DFT results

Compound & Space group & System & Functional & Remark & Result \\
\hline
PbSe0.378S0.622 & Fm-3m & random alloy & HSE06 & - & calculated bowing constant of the band gap 0.00 eV \\
Cd2Pb2Sb3P(20-1) slab & C2 & - & r2SCAN+rVV10 & perhaps lowered by a distortion & E_surf 0.50 J/m2 \\
Mg3Hf2TiIr3Ga3 & Imm2 & - & PBEsol & doubtful & mean high-frequency relative permittivity 19.95; orientationally averaged refractive index in the long-wavelength limit 4.466 \\
C10H16BrN2S4Sb & P-1 & - & HSE06 & - & calculated band-gap energy 3.54 eV \\
TaPt8 & I4/mmm & - & PET-OMat-S (machine-learned potential) & - & atomic volume 15.7 Å^3/atom \\
BaMgFeF7 & P21/c & - & HSE06 & - & calculated band-gap energy 5.31 eV \\
VFe4Pd15 & P4/mmm & - & r2SCAN & - & number of electrons in occupied 3d states per V atom 3.6; centre of gravity of the occupied V 3d states with respect to the Fermi energy -1.88 eV; number of electrons in occupied 3d states per Fe atom 6.3; centre of gravity of the occupied Fe 3d states with respect to the Fermi energy -4.13 eV; number of electrons in occupied 4d states per Pd atom 9.3; centre of gravity of the occupied Pd 4d states with respect to the Fermi energy -2.99 eV \\
Ag2PoSe3 & C2/c & - & r2SCAN+rVV10 & - & minimum Ag–Se interatomic distance 2.81 Å; minimum Po–Se interatomic distance 2.87 Å \\